Calculated properties

r2SCAN run on SrLa3Cd2 (space group #123) finished: unit cell volume (Z = 1) = 200.7 Å³